Simulation summary

1. In2PN [P-4m2]: DFT-PBEsol lowest optical phonon at the zone centre (negative if imaginary) 84.94 cm⁻¹, mean linear thermal expansion coefficient at 300 K 4.604 10⁻⁶/K, mean Grüneisen parameter at 300 K 0.705, heat capacity at constant pressure at 300 K 86.44 J/(mol K), entropy at 298.15 K 114.12 J/(mol K)
2. defect chalcopyrite zinc aluminum selenide (ZnAl2Se4): DFT-PBEsol lowest optical phonon at the zone centre (negative if imaginary) 79.66 cm⁻¹, mean linear thermal expansion coefficient at 300 K 7.637 10⁻⁶/K, mean Grüneisen parameter at 300 K 0.609, heat capacity at constant pressure at 300 K 160.37 J/(mol K), entropy at 298.15 K 231.21 J/(mol K)